DFT results

compound & space group & theory & remark & result \\
\hline
NbMnPtAl & F-43m & HSE & another spin order may be lower & total spin moment 3.10 μB/formula unit \\
NiCo6Ge2Si2 & No. 156 & mBEEF & another spin order may be lower & magnetic moment 6.56 μB per formula unit \\
PbFCl-type BiOBr & - & r2SCAN+D4 & - & magnetic moment 0.00 μB per formula unit \\
C40 VSi2 & No. 180 & GGA-PBE & - & net moment per formula unit 0.00 μB \\
LuAs2P3 & P21/m & r²SCAN & - & M_tot 0.00 μB per formula unit \\
quadruple perovskite Mn7NaO12 & No. 204 & PBE+U & - & total magnetic moment 26.0 μB per formula unit \\
Sr6Li17Si7 & No. 225 & r²SCAN & - & net magnetic moment 0.99 μB/formula unit \\
PdNiSi2 & No. 26 & r²SCAN & - & magnetic moment 0.00 μB/formula unit \\
HfCaSiO5 & No. 15 & GGA-PBE & - & net magnetic moment 0.00 μB per formula unit \\
Sn2Al2CeLa & No. 187 & r²SCAN & another spin order may be lower & net magnetic moment 1.05 μB per formula unit \\
EuPdGa & Pnma & GGA-PBE & - & total magnetic moment 0.00 μB per formula unit \\
NiRbCsCl5 & No. 44 & r²SCAN & another spin order may be lower & total spin moment 1.00 μB/formula unit \\
WMg3P4 & No. 15 & r2SCAN+rVV10 & - & net moment per formula unit 0.00 μB \\
BaNi4O8 & R-3m & r2SCAN+U & - & net moment per formula unit 0.00 μB \\
In5Co13Sc36 & No. 12 & r²SCAN & the magnetic order is undecided & total spin moment 0.72 μB/formula unit \\
Ti2Co2Sn & Cmmm & r²SCAN & - & total spin moment 0.00 μB per formula unit \\